DFT results

With r²SCAN, we obtain for a random mixed crystal of Ca4Ir0.25Pt0.75O6 [R-3c] a mean sizes of spin moments in atomic spheres (Ir) of 0.46 μB. Calculations on a random alloy of Gd3Bi0.25Sb0.75O3 [C2/m] with r²SCAN yield a mean sizes of spin moments in atomic spheres (Gd) of 6.84 μB. Calculations on a random mixed crystal of Ba0.5Sr1.5CuO3 [Immm] with r²SCAN yield a mean sizes of spin moments in atomic spheres (Cu) of 0.44 μB. With r2SCAN+rVV10, we obtain for a random mixed crystal of Pb0.5Mn0.5Se [Fm-3m] a mean sizes of spin moments in atomic spheres (Mn) of 4.38 μB. With r2SCAN+U, we obtain for a random mixed crystal of Ni0.625Cu0.375O [Fm-3m] a mean sizes of spin moments in atomic spheres (Cu) of 0.59 μB and a mean sizes of spin moments in atomic spheres (Ni) of 1.64 μB. Calculations on a random mixed crystal of ZrFeSi0.5P0.5 [Pnma] with r²SCAN yield a mean sizes of spin moments in atomic spheres (Fe) of 2.34 μB. Calculations on a random mixed crystal of V5S2Se2 [I4/m] with r²SCAN (remark: The cell didn't keep the structure that is given, since the atoms of one kind of site moved 0.16 Å together, so its values are those of a distorted form) yield a mean sizes of spin moments in atomic spheres (V) of 1.84 μB. Calculations on a random mixed crystal of V0.65Ti0.35O2 [Pnma] with r2SCAN+U yield a mean sizes of spin moments in atomic spheres (V) of 0.79 μB. Calculations on a random mixed crystal of Sr2V0.25Ru0.75O4 [I4/mmm] with r2SCAN+U (remark: One of its two starts of the spins gave no result, and may have been far lower, so its energies are only upper limits) yield a mean sizes of spin moments in atomic spheres (Ru) of 0.90 μB, a mean sizes of spin moments in atomic spheres (V) of 0.85 μB and a mean sizes of spin moments in atomic spheres (O) of 0.05 μB.